Simulation summary

- CsFeBP3O11 (Pnma): r2SCAN+U phosphorus 3p occupation number per atom 1.1, VBM-referenced center of mass of the occupied P 3p partial DOS -5.59 eV, oxygen 2p occupation number per atom 5.1, VBM-referenced center of mass of the occupied O 2p partial DOS -3.05 eV
- CsRb2SbBr6 (P2_1/c): r2SCAN+rVV10 cesium 5p occupation number per atom 6.0, VBM-referenced center of mass of the occupied Cs 5p partial DOS -7.36 eV, rubidium 4p occupation number per atom 6.0, VBM-referenced center of mass of the occupied Rb 4p partial DOS -9.80 eV, antimony 5s occupation number per atom 2.0, VBM-referenced center of mass of the occupied Sb 5s partial DOS -7.32 eV
- CuPdRhS4 (Imma): DFT-r2SCAN sulfur 3p occupation number per atom 4.5, VBM-referenced center of mass of the occupied S 3p partial DOS -3.81 eV
- Li4Ni3Mn(PO4)4 (Pm): r2SCAN+U oxygen 2p occupation number per atom 5.1, VBM-referenced center of mass of the occupied O 2p partial DOS -4.27 eV
- FeCo5Ga4 (P4/mmm): DFT-r2SCAN gallium 4p occupation number per atom 2.4, Ga 4p-band center vs. EF (occupied states) -4.59 eV
- BaZrCl6 (C2/c): r2SCAN+rVV10 barium 5p occupation number per atom 6.0, VBM-referenced center of mass of the occupied Ba 5p partial DOS -10.77 eV, zirconium 4d occupation number per atom 2.4, chlorine 3p occupation number per atom 5.5, VBM-referenced center of mass of the occupied Cl 3p partial DOS -1.44 eV
- Fe6GeSi (P4/mmm): DFT-r2SCAN iron 3d occupation number per atom 6.8, Fe 3d-band center vs. EF (occupied states) -2.67 eV, germanium 4s occupation number per atom 1.4, Ge 4s-band center vs. EF (occupied states) -10.28 eV, germanium 4p occupation number per atom 3.3, Ge 4p-band center vs. EF (occupied states) -4.75 eV
- K2AlF5·H2O (Cmcm): DFT-r2SCAN potassium 3p occupation number per atom 6.0, VBM-referenced center of mass of the occupied K 3p partial DOS -10.01 eV, aluminum 3p occupation number per atom 0.5, VBM-referenced center of mass of the occupied Al 3p partial DOS -3.82 eV, oxygen 2p occupation number per atom 5.1, VBM-referenced center of mass of the occupied O 2p partial DOS -2.10 eV